Formula  Space group  Method  Result
Tl₂ScSbTe₄  P2/m  r2SCAN+rVV10  volume of the unit cell (8 atoms) 258.9 Å³
BaHfAs2O8  P-3  SevenNet-0 (machine-learned potential)  unit-cell volume 195.9 Å³; number of atoms in the cell 12
tantalum(IV) telluride  P6₃/mmc  rev-vdW-DF2  unit cell volume (Z = 4) 321.0 Å³; volume per atom 26.75 Å³
MoCu3  P-1  DFT (r2SCAN)  unit-cell volume 1006 Å³; number of formula units Z 20; volume per atom 12.57 Å³
HgCd2S2Se  P3m1  DFT (PBEsol)  unit cell volume (6 atoms) 156.9 Å³
Sc3RhGaAl2Sn2  Amm2  PET-OMat-S (machine-learned potential)  volume of the conventional unit cell (18 atoms) 357.3 Å³; volume per atom 19.85 Å³
NbVSe5  Pmn21  PBE+U  cell volume V 405.6 Å³; number of atoms in the cell 14; volume per atom 28.97 Å³
CdMg₃O₄ (cadmium magnesium oxide)  Pm  DFT (PBE)  unit cell volume 108.2 Å³; number of formula units Z 1; volume per atom 13.52 Å³
Cu₂BiBSe₄  Ama2  DFT (PBEsol)  unit-cell volume (Z = 4) 687.9 Å³
La₂O (lanthanum oxide)  P4/mmm  TM  unit cell volume 68.17 Å³; number of atoms in the cell 3
ScNbCo4  F-43m  PET-OMat-S (machine-learned potential)  unit cell volume (Z = 4) 311.5 Å³
CdZnSnO₄ (cadmium zinc tin oxide)  Pmma  MACE-MPA-0+D3(BJ) (machine-learned potential)  unit cell volume 183.4 Å³; number of formula units Z 2; volume per atom 13.10 Å³
orthorhombic cadmium metastannate  -  DFT (r2SCAN)  cell volume V (20 atoms) 242.4 Å³; volume per atom 12.12 Å³
Ti₄GaC₂S  P-6m2  DFT (r2SCAN)  cell volume (8 atoms) 104.5 Å³
BaHfGeCl  R3m  PET-MAD-S 1.6 (machine-learned potential)  cell volume (hexagonal axes, Z = 3) 320.2 Å³
La₃Au₂O (lanthanum gold oxide)  C2/c  DFT (r2SCAN)  unit cell volume (24 atoms) 624.5 Å³